Simulation summary

With r2SCAN+rVV10, we obtain for As3Bi in Pmm2, orthorhombic a nearest neighbours (As–As) of 2.52 Å and a nearest neighbours (Bi–As) of 2.73 Å.